Within r2SCAN meta-GGA, cubic BaNb<sub>2</sub>Si<sub>3</sub>O<sub>12</sub> [P2<sub>1</sub>3] is found to have a unit-cell volume (Z = 4) of 1053 Å³.

Within r²SCAN+U, C2/c FeSiO<sub>3</sub> clinopyroxene is found to have a unit-cell volume of 446.4 Å³ and a number of formula units Z of 8.

Within DFT-LDA, monoclinic PbCd<sub>5</sub>S<sub>3</sub>Se<sub>3</sub> [Cm] is found to have a unit-cell volume of 647.9 Å³ and a number of atoms in the cell of 24.

Within HISS, Hf6NiBi2 [P-62m] is found to have a unit-cell volume (Z = 1) of 191.0 Å³.

Within r2SCAN meta-GGA, Zn2B2O5 [C2/c] is found to have a unit-cell volume of 407.2 Å³ and a number of atoms in the cell of 36.

Within PET-OMAD-S (machine-learned potential), Au4Cu3In [I4/mmm] is found to have a unit-cell volume of 245.4 Å³, a number of formula units Z of 2 and a volume per atom of 15.34 Å³.

Within DFT (PBEsol), MnFe4PdPt2 [Pmmm] is found to have a unit-cell volume (Z = 1) of 105.1 Å³.

trigonal HgSnSe [P3m1] was studied in DFT-LDA, where its unit-cell volume (Z = 1) equals 73.84 Å³.

Within r2SCAN meta-GGA, orthorhombic SnO<sub>2</sub> [Fddd] is found to have a unit-cell volume of 328.1 Å³ and a number of formula units Z of 8.

rhombohedral Sc<sub>2</sub>Al<sub>2</sub>Si<sub>2</sub>C<sub>5</sub> [R-3m] was studied in r2SCAN meta-GGA, where its unit-cell volume (hexagonal axes) equals 373.9 Å³, its number of atoms in the cell equals 33 and its volume per atom equals 11.33 Å³.

Within DFT (PBEsol), TaNiH [Amm2] is found to have a unit-cell volume (Z = 2) of 59.66 Å³.

orthorhombic YTiVIr<sub>2</sub> [F222] was studied in r²SCAN+SOC, where its unit-cell volume (Z = 4) equals 370.0 Å³.

Within DFT (PBEsol), tetragonal InAl<sub>2</sub>As<sub>3</sub> [I-4m2] is found to have a unit-cell volume (Z = 2) of 294.6 Å³ and a volume per atom of 24.55 Å³.

Th3PbN [Pm-3m] was studied in r2SCAN meta-GGA, where its unit-cell volume (Z = 1) equals 126.1 Å³.

trigonal Ba<sub>5</sub>Mo<sub>4</sub>O<sub>15</sub> [P-3m1] was studied in r2SCAN meta-GGA, where its unit-cell volume (Z = 1) equals 331.0 Å³ and its volume per atom equals 13.79 Å³.

Within AM05, orthorhombic ordered NaBr<sub>0.5</sub>Cl<sub>0.5</sub> [Cmmm] is found to have a unit-cell volume of 558.8 Å³ and a number of atoms in the cell of 16.

Within r²SCAN+rVV10, orthorhombic Cd<sub>2</sub>SSe [Amm2] is found to have a unit-cell volume of 186.1 Å³ and a number of formula units Z of 2.

Within DFT (PBE), α-Sn is found to have a unit-cell volume (8 atoms) of 292.1 Å³.

cubic antiperovskite Ba<sub>3</sub>SnO was studied in PBEsol+D3, where its unit-cell volume (5 atoms) equals 155.9 Å³.

tetragonal Rb<sub>2</sub>TeCl<sub>2</sub>Br<sub>4</sub> [I4/m] was studied in DFT (PBEsol), where its unit-cell volume (Z = 2) equals 590.0 Å³.

chalcopyrite LiInS2 [I-42d] was studied in r²SCAN+D3(BJ), where its unit-cell volume equals 358.3 Å³, its number of formula units Z equals 4 and its volume per atom equals 22.40 Å³.

Within MACE-MPA-0 (machine-learned potential), In2Ga3P3Te2Se [Pmm2] is found to have a unit-cell volume (Z = 1) of 292.1 Å³ and a volume per atom of 26.56 Å³.

trigonal TaSi<sub>5</sub>C<sub>6</sub> [P3m1] was studied in WC, where its unit-cell volume (Z = 1) equals 133.4 Å³.

Within DFT (PBE), cubic MnRh [Pm-3m] is found to have a unit-cell volume (Z = 1) of 27.89 Å³ and a volume per atom of 13.95 Å³.

rhombohedral NbRu [R-3m] was studied in DFT (PBE), where its unit-cell volume (hexagonal axes) equals 96.89 Å³ and its number of formula units Z equals 3.

Within DFT (PBE), monoclinic Sn<sub>6</sub>C<sub>5</sub>Ge [Cm] is found to have a unit-cell volume of 437.6 Å³, a number of formula units Z of 2 and a volume per atom of 18.23 Å³.

cubic NaLaZr<sub>2</sub>O<sub>6</sub> [Fm-3m] was studied in MACE-MPA-0 (machine-learned potential), where its unit-cell volume equals 574.2 Å³, its number of atoms in the cell equals 40 and its volume per atom equals 14.36 Å³.

Within r2SCAN meta-GGA, rhombohedral Ba<sub>2</sub>Ni<sub>17</sub> [R-3m] is found to have a unit-cell volume (hexagonal axes, 57 atoms) of 760.4 Å³.

chalcopyrite AgAlTe<sub>2</sub> was studied in HSE06 hybrid DFT, where its unit-cell volume equals 492.8 Å³, its number of formula units Z equals 4 and its volume per atom equals 30.80 Å³.

Within SevenNet-0+D3(BJ) (machine-learned potential), monoclinic Sn<sub>2</sub>GeSi [P2<sub>1</sub>/m] is found to have a unit-cell volume of 222.3 Å³ and a number of formula units Z of 2.

cubic SrMn<sub>3</sub>Ir<sub>4</sub>O<sub>12</sub> [Im-3] was studied in PBE+U, where its unit-cell volume equals 451.6 Å³ and its number of atoms in the cell equals 40.

NaCl-type LaSe was studied in DFT (PBE), where its unit-cell volume (8 atoms) equals 228.0 Å³.